DFT results

Ba₂CsO₅U (Immm) | r²SCAN+U | magnitude of the Ba quadrupole coupling constant: 55.9 MHz | highest NQR transition frequency for Ba: 28.3 MHz